DFT results

r²SCAN predicts that the strontium lanthanum neptunium oxide SrLaNpO6 (P-31c, no. 163) has an energy separation to the next conduction band of 0.00 eV, a valence-band hole effective mass of 3.4 m_0, a valence band DOS mass of 6.8 m_0, a VB effective density of states at 300 K of 4.5e+20 per cm³ and an energy offset between the first and second valence bands of 0.16 eV.